1. Ba3Fe(BO3)3 (space group R-3): r2SCAN+U computed direct band gap 2.60 eV
2. beta-Ga2O3 (space group C2/m), Al on Ga's site next to a vacancy of Ga: PBE0 (remark: Al_Ga–v_Ga can rearrange into a lower defect; v_Ga can rearrange into a lower defect) pairing energy (Al_Ga^{0} + V_Ga^{0} -> (Al_Ga-V_Ga)^{0}, positive = bound) -0.08 eV, pairing energy (Al_Ga^{0} + V_Ga^{-} -> (Al_Ga-V_Ga)^{-}, positive = bound) 0.03 eV, pairing energy (Al_Ga^{0} + V_Ga^{3-} -> (Al_Ga-V_Ga)^{3-}, positive = bound) 0.06 eV
3. ZnInF6 (space group R-3): DFT (r2SCAN) logarithmic volume derivative of the magnetic moment 0.02, bulk modulus under hydrostatic loading 22.8 GPa
4. orthorhombic PbPtO2 (space group Imma): DFT (r2SCAN) G 22.8 GPa, tensile modulus 63.7 GPa, Poisson's ratio 0.40, density 11.7 g/cm^3, bulk modulus under hydrostatic loading 97.1 GPa, universal anisotropy index (5G_V/GR + KV/KR − 6) 9.6
5. orthorhombic CsUTiTe5 (space group Pmma): r2SCAN+rVV10 Ti–Te nearest-neighbor distance 2.78 Å, nearest-neighbour spacing d(Te–Te) 3.07 Å, U–Te nearest-neighbor distance 3.09 Å, Cs–Te nearest-neighbor distance 3.92 Å
6. Ca2RhPdN (space group P4/mmm): DFT (r2SCAN) electric field gradient (EFG) Vzz at calcium nuclei -3.84 ×10²¹ V/m², Ca-site field-gradient asymmetry parameter 0.54, magnitude of the Ca quadrupole coupling constant 3.79 MHz, highest Ca NQR frequency 0.788 MHz, electric field gradient (EFG) Vzz at rhodium nuclei -15.2 ×10²¹ V/m², Rh-site field-gradient asymmetry parameter 0.00
7. amorphous Si36.36O45.45N18.18, point defect C_i, site-mean value, EF = 0 eV relative to the VBM, graphite as the carbon reservoir: DFT (r2SCAN) (remark: the same calculation in HSE06 failed its lab check in oxides; a learned potential made the glass) formation energy of the +2 charge state 1.82 eV, formation energy of the +1 charge state 2.53 eV, formation energy of the 0 charge state 3.22 eV, formation energy of the -1 charge state 6.25 eV, formation energy of the -2 charge state 10.25 eV
8. Cu2ZnSiSe2S2 (space group C2), P on Si's site: r2SCAN with HSE06 band edges (0/+) defect level above the top of the valence band 1.19 eV, donor ionization energy (0/+) 0.86 eV, acceptor ionization energy (-/0) 1.46 eV, (-/0) defect level below the bottom of the conduction band 0.59 eV
9. orthorhombic La2SiO4Se (space group Pbcm), point defect V_O^{0}, Wyckoff position 8e at (0.23, 0.58, 0.03), O-rich limit: DFT (r2SCAN) energy of formation 6.0 eV
10. monoclinic Ba2Gd2Co4O11 (space group P2/m): r2SCAN+U average volume per atom 12 Å³ per atom
11. trigonal Ba3CaTc2O9 (space group P-3m1): DFT (r2SCAN) barium 5p occupation number per atom 5.9, normalized first moment of the occupied Ba 5p projected density of states about the VBM -12.15 eV, technetium 4d occupation number per atom 4.6, normalized first moment of the occupied Tc 4d projected density of states about the VBM -4.47 eV, oxygen 2p occupation number per atom 5.0, normalized first moment of the occupied O 2p projected density of states about the VBM -3.59 eV
12. monoclinic BaLaF5 (space group C2/c): DFT (r2SCAN) convex hull distance ΔE_hull 30 meV/atom, cohesive energy per atom 5.83 eV atom⁻¹, density 5.33 g/cm^3
13. RhIr2Mg3 (space group P4/mmm): DFT (PBEsol) average volume per atom 15 Å³ per atom
14. monoclinic GeO2 (space group Cm): DFT (r2SCAN) G 118 GPa, tensile modulus 292 GPa; vs expt.: GeO2 (amorphous, vitreous): shear modulus 18.1 GPa (298 K), Young's modulus 43.3 GPa (298 K)
15. Tm(SeO3)Cl (space group Pnma), (010) surface, ending in O over TmSeOCl, from the bulk band edges: DFT (r2SCAN) (remark: 4f levels left out) surface ionization potential (IP) 7.8 eV
16. orthorhombic Pb2CdUO8 (space group Cmmm): r2SCAN shifted to the HSE06 gap refractive index n along [100] at λ = 589 nm 2.33, refractive index at 589 nm for light polarized along b 2.25, refractive index n in the crystallographic c direction at λ = 589 nm 2.43
17. BiTeS (space group C2/m): HSE06+SOC thermoelectric power of the undoped crystal along its least conducting principal axis at 300 K 14 μV/K, thermoelectric power of the undoped crystal along its least conducting principal axis at 600 K 21 μV/K, thermoelectric power of the undoped crystal along its least conducting principal axis at 900 K 39 μV/K
18. MgIr2Zn (space group C2/m): DFT (r2SCAN) DOS(EF) (with SOC) 0.43 per eV per atom, atomization energy per atom with SOC 4.24 eV atom⁻¹
19. orthorhombic TaWMo4 (space group Cmmm): PET-OMat-S (machine-learned potential) heat of formation -0.1 eV atom⁻¹
20. LiBSe2 (space group I-42d): derived from diffusion Monte Carlo on cohesion (with LDA's fixed nodes) and from the RPA on formation and cohesion (on r2SCAN's orbitals) RPA underestimation of the cohesive energy 0.24 eV atom⁻¹
21. orthorhombic MnPdPt (space group Pmm2): DFT (r2SCAN) (remark: the magnetic order is undecided) maximum local magnetic moment 4.16 μB, net magnetization 0.00 T, abs((N_↑ − N_↓)/(N_↑ + N_↓)) at EF 0.00 %, energy advantage of parallel spin alignment over the best alternative arrangement -137.1 meV per magnetic atom
22. trigonal Bi4In2S9 (space group P-3c1): HSE06+SOC thermoelectric power of the undoped crystal at 600 K with density-of-states scattering -422 μV/K, thermoelectric power of the undoped crystal at 900 K with density-of-states scattering -264 μV/K
23. trigonal Sc2WRu3 (space group P-3m1): DFT (r2SCAN) real part of the dielectric function at 633 nm 12, imaginary part of the relative permittivity at 633 nm 32
24. monoclinic ZrSeS2 (space group P2_1/m): r2SCAN and r2SCAN+rVV10 low-frequency dielectric constant 11
25. γ-MnP4, point defect C_P, 4a site (0.29, 0.06, 0.52), most favorable growth conditions for the defect: r2SCAN with HSE06 band edges defect formation energy of the 0 charge state for EF at the valence band edge 1.58 eV, defect formation energy of the -1 charge state for EF at the valence band edge 2.61 eV
26. TiNb3O6 (space group R-3), holes: r2SCAN+U+SOC (remark: The undoped crystal's own electrons and holes change the coefficient by 10 μV/K or more up to 10¹⁸ per cm³ at 600 K and up to 10²⁰ at 900 K, and the second set's often at heavier doping and lower temperature too. Those values hang on the gap, and on giving electrons and holes the same relaxation time. HSE06 gives these bands a gap of 1.36 eV) Seebeck coefficient at 900 K and a carrier concentration of 1e+18 cm⁻³ 119 μV/K, Seebeck coefficient at 900 K and a carrier concentration of 1e+19 cm⁻³ 264 μV/K, Seebeck coefficient at 900 K and a carrier concentration of 1e+20 cm⁻³ 352 μV/K, Seebeck coefficient at 900 K and a carrier concentration of 1e+21 cm⁻³ 161 μV/K
27. SrZnO2 (space group P3121): DFT (r2SCAN) (remark: signs depend on the cell's orientation) r11 Pockels coefficient -2.96 pm/V, r41 Pockels coefficient 0.65 pm/V
28. tetragonal Sc2Ir5GeB2 (space group P4/mbm): DFT (r2SCAN) DOS(EF) (with SOC) 0.24 per eV per atom
29. tetragonal Fe2MnGe (space group P4/mmm): DFT (r2SCAN) heat of formation -0.1 eV atom⁻¹
30. monoclinic C22H12Cl2 (space group P2_1/c): r2SCAN+rVV10 m*_DOS (electrons) 5.8 m_e, effective conduction band density of states (300 K) 3.5e+20 per cm³, energy difference between the first and second conduction bands 0.00 eV, hole effective mass mh* 2.7 m_e, mh* (DOS) 5.2 m_e, effective density of states in the valence band at 300 K 3e+20 per cm³
31. orthorhombic Ca3Ag2Cu (space group Cmmm): PET-MAD-S 1.6 (machine-learned potential) wavenumber of the lowest-lying optical phonon at the Brillouin zone centre (negative if imaginary) 27.70 cm-1
32. orthorhombic YScSe3 (space group Cmcm): DFT (r2SCAN) 11 component of the elastic stiffness tensor in Voigt notation 148 GPa, 12 component of the elastic stiffness tensor in Voigt notation 43.2 GPa, 13 component of the elastic stiffness tensor in Voigt notation 45.5 GPa, 22 component of the elastic stiffness tensor in Voigt notation 117 GPa, 23 component of the elastic stiffness tensor in Voigt notation 52.4 GPa, 33 component of the elastic stiffness tensor in Voigt notation 126 GPa